## tetragonal Ni₄CaB₄ (space group #86)
DFT (r2SCAN) results
volume of the conventional unit cell (Z = 2): 186.8 Å³

## CaCdOS (space group P63mc)
DFT (r2SCAN) results
cell volume (8 atoms): 157.5 Å³
volume per atom: 19.68 Å³

## cubic AlNiRuMo (space group #216)
HISS results
remark: doubtful
cell volume V (Z = 4): 216.2 Å³
volume per atom: 13.51 Å³

## trigonal Al₂In₂NP₃ (space group #156)
LAK results
unit cell volume: 167.9 Å³
number of formula units Z: 1

## face-centered cubic Zr
DFT (r2SCAN) results
unit cell volume: 93.33 Å³
number of atoms in the cell: 4

## orthorhombic RbFr₃F₄ (space group #65)
DFT (r2SCAN) results
unit cell volume: 441.4 Å³
number of atoms in the cell: 16

## rhombohedral Ga₂PAs (space group #160)
GFN1-xTB (tight binding) results
volume of the conventional unit cell (hexagonal axes): 556.7 Å³
number of formula units Z: 6

## rhombohedral ScKO₂ (space group #166)
DFT (PBEsol) results
cell volume V (hexagonal axes, Z = 3): 161.0 Å³
volume per atom: 13.42 Å³